DFT results

When Ni8Ga (No. 139) is calculated with r²SCAN, the absorptive part of the interband relative permittivity at 3 eV is 11 and the absorptive part of the interband relative permittivity at 5 eV is 5.7.
We ran r²SCAN on Ba2CuSn3 (No. 69) and found that its absorptive part of the interband relative permittivity at 0.5 eV is 24, its absorptive part of the interband relative permittivity at 0.75 eV is 17, its absorptive part of the interband relative permittivity at 1 eV is 16, its absorptive part of the interband relative permittivity at 1.25 eV is 15, its absorptive part of the interband relative permittivity at 1.5 eV is 20 and its absorptive part of the interband relative permittivity at 2 eV is 17.
When Pt2Ge3 (R-3c) is calculated with r²SCAN, the absorptive part of the interband relative permittivity at 3 eV is 15 and the absorptive part of the interband relative permittivity at 5 eV is 9.8.
We ran r2SCAN+rVV10 on SrPdBi (No. 194) and found that its absorptive part of the interband relative permittivity at 3 eV is 4.7 and its absorptive part of the interband relative permittivity at 5 eV is 5.2.
When ScMgIn2 (No. 123) is calculated with r²SCAN, the absorptive part of the interband relative permittivity at 0.5 eV is 24, the absorptive part of the interband relative permittivity at 0.75 eV is 21, the absorptive part of the interband relative permittivity at 1 eV is 20, the absorptive part of the interband relative permittivity at 1.25 eV is 20, the absorptive part of the interband relative permittivity at 1.5 eV is 34 and the absorptive part of the interband relative permittivity at 2 eV is 29.
We ran r²SCAN on Nb4AlC2 (No. 63) and found that its absorptive part of the interband relative permittivity at 3 eV is 17 and its absorptive part of the interband relative permittivity at 5 eV is 11.
We ran r²SCAN on HfPd8 (No. 139) and found that its absorptive part of the interband relative permittivity at 0.5 eV is 57, its absorptive part of the interband relative permittivity at 0.75 eV is 46, its absorptive part of the interband relative permittivity at 1 eV is 42, its absorptive part of the interband relative permittivity at 1.25 eV is 32, its absorptive part of the interband relative permittivity at 1.5 eV is 23 and its absorptive part of the interband relative permittivity at 2 eV is 18.
We ran r²SCAN on Y12Cu6Sn (No. 204) and found that its absorptive part of the interband relative permittivity at 3 eV is 8.6 and its absorptive part of the interband relative permittivity at 5 eV is 5.6.
We ran r²SCAN on TiV2C (No. 63) and found that its absorptive part of the interband relative permittivity at 0.5 eV is 52, its absorptive part of the interband relative permittivity at 0.75 eV is 37, its absorptive part of the interband relative permittivity at 1 eV is 32, its absorptive part of the interband relative permittivity at 1.25 eV is 30, its absorptive part of the interband relative permittivity at 1.5 eV is 27 and its absorptive part of the interband relative permittivity at 2 eV is 22.
When Pd12Sn3As (No. 123) is calculated with r²SCAN, the absorptive part of the interband relative permittivity at 0.5 eV is 38, the absorptive part of the interband relative permittivity at 0.75 eV is 44, the absorptive part of the interband relative permittivity at 1 eV is 49, the absorptive part of the interband relative permittivity at 1.25 eV is 52, the absorptive part of the interband relative permittivity at 1.5 eV is 50 and the absorptive part of the interband relative permittivity at 2 eV is 33.
We ran r²SCAN on Hf3NiIr2ZnAl2 (No. 38) and found that its absorptive part of the interband relative permittivity at 0.5 eV is 93, its absorptive part of the interband relative permittivity at 0.75 eV is 35, its absorptive part of the interband relative permittivity at 1 eV is 21, its absorptive part of the interband relative permittivity at 1.25 eV is 23, its absorptive part of the interband relative permittivity at 1.5 eV is 28 and its absorptive part of the interband relative permittivity at 2 eV is 21.
We ran r²SCAN on Ti2Pd5 (No. 15) and found that its absorptive part of the interband relative permittivity at 0.5 eV is 84, its absorptive part of the interband relative permittivity at 0.75 eV is 57, its absorptive part of the interband relative permittivity at 1 eV is 36, its absorptive part of the interband relative permittivity at 1.25 eV is 29, its absorptive part of the interband relative permittivity at 1.5 eV is 27 and its absorptive part of the interband relative permittivity at 2 eV is 25.
We ran r²SCAN on Pt4Cu3Ga2 (No. 12) and found that its absorptive part of the interband relative permittivity at 0.5 eV is 55, its absorptive part of the interband relative permittivity at 0.75 eV is 42, its absorptive part of the interband relative permittivity at 1 eV is 25, its absorptive part of the interband relative permittivity at 1.25 eV is 20, its absorptive part of the interband relative permittivity at 1.5 eV is 22 and its absorptive part of the interband relative permittivity at 2 eV is 17.
We ran r²SCAN on Mn3NiRh4 (No. 47) and found that its absorptive part of the interband relative permittivity at 0.5 eV is 102, its absorptive part of the interband relative permittivity at 0.75 eV is 67, its absorptive part of the interband relative permittivity at 1 eV is 51, its absorptive part of the interband relative permittivity at 1.25 eV is 39, its absorptive part of the interband relative permittivity at 1.5 eV is 32 and its absorptive part of the interband relative permittivity at 2 eV is 32.
We ran r²SCAN on Zr5Pb3O (No. 193) and found that its absorptive part of the interband relative permittivity at 0.5 eV is 40, its absorptive part of the interband relative permittivity at 0.75 eV is 25, its absorptive part of the interband relative permittivity at 1 eV is 20, its absorptive part of the interband relative permittivity at 1.25 eV is 18, its absorptive part of the interband relative permittivity at 1.5 eV is 20 and its absorptive part of the interband relative permittivity at 2 eV is 18.
We ran r²SCAN on ScNi2In (No. 51) and found that its absorptive part of the interband relative permittivity at 0.5 eV is 63, its absorptive part of the interband relative permittivity at 0.75 eV is 37, its absorptive part of the interband relative permittivity at 1 eV is 31, its absorptive part of the interband relative permittivity at 1.25 eV is 32, its absorptive part of the interband relative permittivity at 1.5 eV is 27 and its absorptive part of the interband relative permittivity at 2 eV is 19.